Sr2YAg5S6 (space group C2/m), S vacancy, site 4i at 0.16 0 0.11 by HSE06 => (2+/0) transition level above the valence band 0.63 eV, (2+/0) transition level below the conduction band 1.66 eV, (0/-) acceptor level above the valence band 2.28 eV, (0/-) acceptor level below the conduction band 0.01 eV
CuLaCs₂Cl₆ (space group Fm3̄m, cubic) by r²SCAN+rVV10 => zz component of the Cs electric-field-gradient tensor in its principal axis system 0.00 ×10²¹ V/m², zz component of the La electric-field-gradient tensor in its principal axis system 0.00 ×10²¹ V/m², zz component of the Cu electric-field-gradient tensor in its principal axis system 0.00 ×10²¹ V/m², zz component of the Cl electric-field-gradient tensor in its principal axis system 4.58 ×10²¹ V/m², ηQ(Cl) 0.00, absolute value of eQV_zz/h at the chlorine nucleus 9.06 MHz